r2SCAN + spin-orbit coupling predicts that skutterudite Fe₄CeP₁₂ (remark: The undoped crystal's own electrons and holes change the coefficient by 10 μV/K or more up to 10¹⁹ per cm³ at 600 K and up to 10²⁰ at 900 K, and the second set's often at heavier doping and lower temperature too. Those values hang on the gap, and on giving electrons and holes the same relaxation time. r2SCAN usually makes a gap too narrow) has a undoped carriers of each sign (300 K) of 2.4e+16 per cm³, a undoped carriers of each sign (600 K) of 7.1e+18 per cm³ and a undoped carriers of each sign (900 K) of 6.1e+19 per cm³. HSE06 + spin-orbit coupling gives Hg<sub>2</sub>P<sub>3</sub>Cl (space group C2/c) a undoped carriers of each sign (900 K) of 1.5e+15 per cm³. r2SCAN + spin-orbit coupling gives ordered SnTe<sub>0.25</sub>S<sub>0.75</sub> (space group Pm) (remark: The undoped crystal's own electrons and holes change the coefficient by 10 μV/K or more up to 10¹⁸ per cm³ at 600 K and up to 10¹⁹ at 900 K, and the second set's often at heavier doping and lower temperature too. Those values hang on the gap, and on giving electrons and holes the same relaxation time. r2SCAN usually makes a gap too narrow. HSE06 gives these bands a gap of 0.66 eV) a undoped carriers of each sign (300 K) of 4.5e+14 per cm³, a undoped carriers of each sign (600 K) of 2.9e+17 per cm³ and a undoped carriers of each sign (900 K) of 3.2e+18 per cm³. r2SCAN + spin-orbit coupling gives K<sub>2</sub>PdP<sub>2</sub> (space group Cmcm) (remark: The undoped crystal's own electrons and holes change the coefficient by 10 μV/K or more up to 10¹⁸ per cm³ at 900 K, and the second set's often at heavier doping and lower temperature too. Those values hang on the gap, and on giving electrons and holes the same relaxation time. r2SCAN usually makes a gap too narrow. HSE06 gives these bands a gap of 1.77 eV) a undoped carriers of each sign (600 K) of 1.6e+16 per cm³ and a undoped carriers of each sign (900 K) of 8.9e+17 per cm³. r2SCAN + spin-orbit coupling predicts that GeAsP (space group P2<sub>1</sub>) (remark: The undoped crystal's own electrons and holes change the coefficient by 10 μV/K or more up to 10¹⁸ per cm³ at 900 K, and the second set's often at heavier doping and lower temperature too. Those values hang on the gap, and on giving electrons and holes the same relaxation time. r2SCAN usually makes a gap too narrow. HSE06 gives these bands a gap of 1.42 eV) has a undoped carriers of each sign (600 K) of 1.5e+15 per cm³ and a undoped carriers of each sign (900 K) of 1.2e+17 per cm³. r2SCAN + spin-orbit coupling predicts that HoSe2 (space group P4/nmm) (remark: The undoped crystal's own electrons and holes change the coefficient by 10 μV/K or more up to 10²⁰ per cm³ at 300 K, up to 10²¹ at 600 K and up to 10²¹ at 900 K, and the second set's often at heavier doping and lower temperature too. Those values hang on the overlap, and on giving electrons and holes the same relaxation time. r2SCAN can close a real gap) has a undoped carriers of each sign (300 K) of 3.8e+21 per cm³, a undoped carriers of each sign (600 K) of 3.8e+21 per cm³ and a undoped carriers of each sign (900 K) of 3.8e+21 per cm³. r2SCAN + spin-orbit coupling gives GeSb<sub>2</sub>Se<sub>4</sub> (space group R-3m) (remark: The undoped crystal's own electrons and holes change the coefficient by 10 μV/K or more up to 10¹⁹ per cm³ at 600 K and up to 10¹⁹ at 900 K, and the second set's often at heavier doping and lower temperature too. Those values hang on the gap, and on giving electrons and holes the same relaxation time. r2SCAN usually makes a gap too narrow. HSE06 gives these bands a gap of 0.30 eV) a undoped carriers of each sign (300 K) of 4.2e+16 per cm³, a undoped carriers of each sign (600 K) of 1.3e+18 per cm³ and a undoped carriers of each sign (900 K) of 7.5e+18 per cm³. HSE06 + spin-orbit coupling predicts that Ba<sub>2</sub>ZrSe<sub>2</sub>S<sub>2</sub> (space group I4/mmm) has a undoped carriers of each sign (600 K) of 3.1e+15 per cm³ and a undoped carriers of each sign (900 K) of 1.9e+17 per cm³.